- C12H11CdCl2N5O3 (P-1, No. 2): r²SCAN+rVV10 slope of E_g versus pressure -102 meV/GPa, calculated V(dE_g/dV) 1.56 eV, calculated rate of change of the minimum vertical gap with the natural logarithm of volume 1.67 eV, B 15.3 GPa
- wolframite-type gallium tantalate (P2/c, No. 13): DFT (r2SCAN) slope of E_g versus pressure 18.3 meV/GPa, calculated V(dE_g/dV) -4.05 eV, calculated rate of change of the minimum vertical gap with the natural logarithm of volume -4.57 eV, B 221 GPa
- Mn3GeO6 (R3, No. 146): r²SCAN+U slope of E_g versus pressure -7.3 meV/GPa, calculated V(dE_g/dV) 1.32 eV, calculated rate of change of the minimum vertical gap with the natural logarithm of volume 1.47 eV, volume scaling exponent of the magnetic moment 0.23, B 179 GPa
- In3PTe3 (Pmn21): r²SCAN+rVV10 slope of E_g versus pressure 64.3 meV/GPa, calculated V(dE_g/dV) -2.21 eV, calculated rate of change of the minimum vertical gap with the natural logarithm of volume -2.21 eV, B 34.4 GPa
- γ-zirconium phosphate (Zr(H2PO4)(PO4)·2H2O): r²SCAN+rVV10 slope of E_g versus pressure 63.1 meV/GPa, calculated V(dE_g/dV) -1.54 eV, calculated rate of change of the minimum vertical gap with the natural logarithm of volume -1.63 eV, B 24.4 GPa
- Sr3SbBO3 (P6_3/mmc, No. 194): DFT (r2SCAN) slope of E_g versus pressure 27.8 meV/GPa, calculated V(dE_g/dV) -1.56 eV, calculated rate of change of the minimum vertical gap with the natural logarithm of volume -0.80 eV, B 56.1 GPa
- CaMo2O2(PO4)2 (C2/c, No. 15): r²SCAN+U slope of E_g versus pressure -33.9 meV/GPa, calculated V(dE_g/dV) 4.16 eV, calculated rate of change of the minimum vertical gap with the natural logarithm of volume 3.76 eV, volume scaling exponent of the magnetic moment 0.16, B 123 GPa
- Ba3P4 (Fdd2, No. 43): r²SCAN+rVV10 slope of E_g versus pressure -24.2 meV/GPa, calculated V(dE_g/dV) 0.96 eV, calculated rate of change of the minimum vertical gap with the natural logarithm of volume 0.96 eV, B 39.5 GPa
- RbYbBr3 (Pnma, No. 62): r²SCAN+rVV10 slope of E_g versus pressure 122 meV/GPa, calculated V(dE_g/dV) -2.76 eV, calculated rate of change of the minimum vertical gap with the natural logarithm of volume -2.76 eV, B 22.7 GPa
- zirconium pentatelluride (ZrTe5) (Cm, No. 8): r²SCAN+rVV10 slope of E_g versus pressure -82.5 meV/GPa, calculated V(dE_g/dV) 1.63 eV, calculated rate of change of the minimum vertical gap with the natural logarithm of volume -0.24 eV, B 19.8 GPa
- Sr3CoRhO6 (C2/c, No. 15): r²SCAN+U slope of E_g versus pressure 3.8 meV/GPa, calculated V(dE_g/dV) -0.44 eV, calculated rate of change of the minimum vertical gap with the natural logarithm of volume -0.44 eV, volume scaling exponent of the magnetic moment -0.01, B 116 GPa
- HgCdAsBr (Pmma, No. 51): r²SCAN+rVV10 slope of E_g versus pressure 102 meV/GPa, calculated V(dE_g/dV) -2.30 eV, calculated rate of change of the minimum vertical gap with the natural logarithm of volume -2.07 eV, B 22.6 GPa
- Ge2O3 (R-3, No. 148): r²SCAN+rVV10 slope of E_g versus pressure -149 meV/GPa, calculated V(dE_g/dV) 4.27 eV, B 28.7 GPa
- CsTi(C2O4)2·5H2O (P2_1/m, No. 11): r²SCAN+U+rVV10 slope of E_g versus pressure -57.0 meV/GPa, calculated V(dE_g/dV) 1.46 eV, calculated rate of change of the minimum vertical gap with the natural logarithm of volume 1.56 eV, B 25.7 GPa
- CuBe2GaS4 (I-42m, No. 121): DFT (r2SCAN) slope of E_g versus pressure 1.1 meV/GPa, calculated V(dE_g/dV) -0.10 eV, B 92.4 GPa
- PtP2S6 (C2, No. 5): r²SCAN+rVV10 slope of E_g versus pressure -65.4 meV/GPa, calculated V(dE_g/dV) 1.72 eV, calculated rate of change of the minimum vertical gap with the natural logarithm of volume 1.14 eV, B 26.3 GPa